First-principles data

PtAu2In6 [Immm]; r2SCAN meta-GGA; energy above hull 0.0 meV/atom; cohesive energy 3.41 eV/atom; states at Fermi level 0.31 per eV per atom; unenhanced Sommerfeld coefficient 6.48 mJ/(mol K²); density 10.29 g/cm³; formation energy with spin-orbit coupling -0.428 eV/atom
Mn4Pt15Zn [P4/mmm]; r2SCAN meta-GGA; energy above hull 0.0 meV/atom; cohesive energy 5.47 eV/atom; states at Fermi level 0.75 per eV per atom; unenhanced Sommerfeld coefficient 35.2 mJ/(mol K²); density 17.9 g/cm³; formation energy with spin-orbit coupling -0.464 eV/atom
Co3Sn2 [Pnma]; r2SCAN meta-GGA; energy above hull 96 meV/atom; cohesive energy 4.04 eV/atom; states at Fermi level 0.63 per eV per atom; unenhanced Sommerfeld coefficient 7.45 mJ/(mol K²); density 8.98 g/cm³; formation energy with spin-orbit coupling 0.098 eV/atom; vs observed: Co3Sn2 (NiAs type, P63/mmc): formation enthalpy = -56.4 kJ/mol, or -0.117 eV/atom (298 K)
LaRh2Al9 [P6/mmm]; r2SCAN meta-GGA; energy above hull 63 meV/atom; cohesive energy 4.51 eV/atom; states at Fermi level 0.27 per eV per atom; unenhanced Sommerfeld coefficient 7.7 mJ/(mol K²); density 4.42 g/cm³